Q: What does r2SCAN give for Sr2AuZn3Ge4 (strontium gold zinc germanide) in P-4m2?
A: The unscreened plasma energy of the conduction electrons is 4.26 eV, the minimum principal-axis bare plasma energy ħω_p,min is 3.41 eV, the lowest plasmon energy is 13.48 eV, the solar absorptance αs (opaque) is 41 %, the fraction of daylight transmitted by a 10-nm-thick film is 27 % and the width of the energy range where the principal components of Re ε differ in sign is 0.31 eV.

Q: What does r2SCAN give for D03 CrFe3?
A: The unscreened plasma energy of the conduction electrons is 4.09 eV, the lowest plasmon energy is 7.23 eV, the quasi-static Q_LSPR (−ε1/ε2) at 633 nm is 0.00, the solar absorptance αs (opaque) is 39 %, the fraction of daylight transmitted by a 10-nm-thick film is 17 % and the average imaginary part of the interband relative permittivity (800–2500 nm) is 47.

Q: What does r2SCAN give for La3Ge4 in Immm?
A: The unscreened plasma energy of the conduction electrons is 2.89 eV, the minimum principal-axis bare plasma energy ħω_p,min is 2.23 eV, the lowest plasmon energy is 13.42 eV, the solar absorptance αs (opaque) is 49 %, the fraction of daylight transmitted by a 10-nm-thick film is 31 % and the width of the energy range where the principal components of Re ε differ in sign is 0.00 eV.

Task: estimate the r2SCAN result for Sc5MgRh4 intermetallic in P4/mmm.
Answer: unscreened plasma energy of the conduction electrons 3.77 eV, minimum principal-axis bare plasma energy ħω_p,min 3.47 eV, lowest plasmon energy 11.23 eV, quasi-static Q_LSPR (−ε1/ε2) at 633 nm 0.39, solar absorptance αs (opaque) 42 % and fraction of daylight transmitted by a 10-nm-thick film 42 %

Task: estimate the r2SCAN result for SrAu4Al8Si (strontium gold aluminum silicide) in P4mm.
Answer: unscreened plasma energy of the conduction electrons 4.63 eV, minimum principal-axis bare plasma energy ħω_p,min 2.61 eV, lowest plasmon energy 15.21 eV, quasi-static Q_LSPR (−ε1/ε2) at 633 nm 0.09, solar absorptance αs (opaque) 40 % and fraction of daylight transmitted by a 10-nm-thick film 46 %

Task: estimate the r2SCAN result for V6CrSi (vanadium chromium silicide) in Pm-3.
Answer: unscreened plasma energy of the conduction electrons 2.35 eV, lowest plasmon energy 21.44 eV, quasi-static Q_LSPR (−ε1/ε2) at 633 nm 0.13, solar absorptance αs (opaque) 34 %, fraction of daylight transmitted by a 10-nm-thick film 14 % and average imaginary part of the interband relative permittivity (800–2500 nm) 76

Task: estimate the r2SCAN result for La2Pd21Si6 in Fm-3m.
Answer: unscreened plasma energy of the conduction electrons 2.75 eV, lowest plasmon energy 21.82 eV, quasi-static Q_LSPR (−ε1/ε2) at 633 nm 0.13, solar absorptance αs (opaque) 44 %, fraction of daylight transmitted by a 10-nm-thick film 26 % and average imaginary part of the interband relative permittivity (800–2500 nm) 34

Task: estimate the r2SCAN result for Cr7Se8 (chromium selenide) in C2/m.
Answer: unscreened plasma energy of the conduction electrons 1.87 eV, minimum principal-axis bare plasma energy ħω_p,min 1.63 eV, lowest plasmon energy 20.28 eV, solar absorptance αs (opaque) 61 %, fraction of daylight transmitted by a 10-nm-thick film 66 % and width of the energy range where the principal components of Re ε differ in sign 0.00 eV

Q: What does r2SCAN give for Ni2AuGa2 intermetallic in P4/mbm?
A: The unscreened plasma energy of the conduction electrons is 4.65 eV, the minimum principal-axis bare plasma energy ħω_p,min is 4.28 eV, the lowest plasmon energy is 13.95 eV, the solar absorptance αs (opaque) is 45 %, the fraction of daylight transmitted by a 10-nm-thick film is 21 % and the width of the energy range where the principal components of Re ε differ in sign is 0.00 eV.

Task: estimate the r2SCAN result for AgAu7Zn2 intermetallic in I4/mmm.
Answer: unscreened plasma energy of the conduction electrons 7.27 eV, minimum principal-axis bare plasma energy ħω_p,min 6.91 eV, quasi-static Q_LSPR (−ε1/ε2) at 633 nm 2.4, solar absorptance αs (opaque) 19 %, fraction of daylight transmitted by a 10-nm-thick film 41 % and width of the energy range where the principal components of Re ε differ in sign 0.00 eV

Task: estimate the r2SCAN result for ZrV2P (zirconium vanadium phosphide) in Cmcm.
Answer: unscreened plasma energy of the conduction electrons 3.34 eV, minimum principal-axis bare plasma energy ħω_p,min 2.83 eV, lowest plasmon energy 19.83 eV, solar absorptance αs (opaque) 44 %, fraction of daylight transmitted by a 10-nm-thick film 20 % and width of the energy range where the principal components of Re ε differ in sign 0.00 eV

Task: estimate the r2SCAN result for Ti3CuZn2 intermetallic in P4/mmm.
Answer: unscreened plasma energy of the conduction electrons 4.50 eV, minimum principal-axis bare plasma energy ħω_p,min 3.63 eV, lowest plasmon energy 14.86 eV, solar absorptance αs (opaque) 43 %, fraction of daylight transmitted by a 10-nm-thick film 27 % and width of the energy range where the principal components of Re ε differ in sign 0.00 eV

Task: estimate the r2SCAN+rVV10 result for BaMgSb2 (barium magnesium antimonide) in I4/mmm.
Answer: unscreened plasma energy of the conduction electrons 3.27 eV, minimum principal-axis bare plasma energy ħω_p,min 0.16 eV, lowest plasmon energy 1.77 eV, spectral width of the transmission window above the plasmon 0.00 eV, solar absorptance αs (opaque) 56 % and fraction of daylight transmitted by a 10-nm-thick film 65 %

Task: estimate the r2SCAN result for BaAg6As2 (barium silver arsenide) in P4/mmm.
Answer: unscreened plasma energy of the conduction electrons 4.38 eV, minimum principal-axis bare plasma energy ħω_p,min 3.88 eV, lowest plasmon energy 9.36 eV, quasi-static Q_LSPR (−ε1/ε2) at 633 nm 0.22 and solar absorptance αs (opaque) 48 %

Q: What does r2SCAN+rVV10 give for KTlAgCl4 (potassium thallium silver chloride) in Cmcm?
A: The unscreened plasma energy of the conduction electrons is 1.81 eV, the minimum principal-axis bare plasma energy ħω_p,min is 0.40 eV, the lowest plasmon energy is 1.71 eV, the spectral width of the transmission window above the plasmon is 3.18 eV, the solar absorptance αs (opaque) is 70 % and the fraction of daylight transmitted by a 10-nm-thick film is 91 %.

Task: estimate the r2SCAN result for Ca2AuSi (calcium gold silicide) in P2_1/m.
Answer: unscreened plasma energy of the conduction electrons 2.64 eV, minimum principal-axis bare plasma energy ħω_p,min 1.65 eV, lowest plasmon energy 11.77 eV, quasi-static Q_LSPR (−ε1/ε2) at 633 nm 0.25, solar absorptance αs (opaque) 50 % and fraction of daylight transmitted by a 10-nm-thick film 38 %

Q: What does r2SCAN give for Ti2Zn2In intermetallic in Cmmm?
A: The unscreened plasma energy of the conduction electrons is 2.48 eV, the minimum principal-axis bare plasma energy ħω_p,min is 1.56 eV, the lowest plasmon energy is 14.58 eV, the quasi-static Q_LSPR (−ε1/ε2) at 633 nm is 0.06, the solar absorptance αs (opaque) is 45 % and the fraction of daylight transmitted by a 10-nm-thick film is 28 %.

Task: estimate the r2SCAN+rVV10 result for SrYBi intermetallic in I4/mmm.
Answer: unscreened plasma energy of the conduction electrons 2.43 eV, minimum principal-axis bare plasma energy ħω_p,min 1.04 eV, lowest plasmon energy 12.12 eV, solar absorptance αs (opaque) 65 %, fraction of daylight transmitted by a 10-nm-thick film 43 % and width of the energy range where the principal components of Re ε differ in sign 0.27 eV

Q: What does r2SCAN give for CaLa3Cu2 intermetallic in Pmc2_1?
A: The unscreened plasma energy of the conduction electrons is 2.49 eV, the minimum principal-axis bare plasma energy ħω_p,min is 2.06 eV, the lowest plasmon energy is 10.80 eV, the quasi-static Q_LSPR (−ε1/ε2) at 633 nm is 0.49, the solar absorptance αs (opaque) is 39 % and the fraction of daylight transmitted by a 10-nm-thick film is 29 %.

Task: estimate the r2SCAN result for Pt6Cu5Sn intermetallic in Immm.
Answer: unscreened plasma energy of the conduction electrons 5.92 eV, minimum principal-axis bare plasma energy ħω_p,min 5.40 eV, quasi-static Q_LSPR (−ε1/ε2) at 633 nm 0.17, solar absorptance αs (opaque) 35 %, fraction of daylight transmitted by a 10-nm-thick film 24 % and width of the energy range where the principal components of Re ε differ in sign 0.00 eV

Q: What does r2SCAN+rVV10 give for Ba2 F2 Sb3 Sr4 in I4/mmm?
A: The unscreened plasma energy of the conduction electrons is 1.65 eV, the minimum principal-axis bare plasma energy ħω_p,min is 0.58 eV, the lowest plasmon energy is 8.84 eV, the solar absorptance αs (opaque) is 74 %, the fraction of daylight transmitted by a 10-nm-thick film is 61 % and the width of the energy range where the principal components of Re ε differ in sign is 0.19 eV.

Task: estimate the r2SCAN result for Y2MgAl2 in P4/mbm.
Answer: unscreened plasma energy of the conduction electrons 3.39 eV, minimum principal-axis bare plasma energy ħω_p,min 3.22 eV, lowest plasmon energy 12.93 eV, quasi-static Q_LSPR (−ε1/ε2) at 633 nm 0.23, solar absorptance αs (opaque) 41 % and fraction of daylight transmitted by a 10-nm-thick film 32 %

Q: What does r2SCAN+rVV10 give for Sr2InGaN in P21/m?
A: The unscreened plasma energy of the conduction electrons is 3.35 eV, the minimum principal-axis bare plasma energy ħω_p,min is 0.78 eV, the lowest plasmon energy is 9.53 eV, the solar absorptance αs (opaque) is 57 %, the fraction of daylight transmitted by a 10-nm-thick film is 43 % and the width of the energy range where the principal components of Re ε differ in sign is 0.95 eV.

Task: estimate the r2SCAN result for Pt7Bi intermetallic in Fm-3m.
Answer: unscreened plasma energy of the conduction electrons 3.85 eV, lowest plasmon energy 23.20 eV, quasi-static Q_LSPR (−ε1/ε2) at 633 nm 0.21, solar absorptance αs (opaque) 32 %, fraction of daylight transmitted by a 10-nm-thick film 21 % and average imaginary part of the interband relative permittivity (800–2500 nm) 76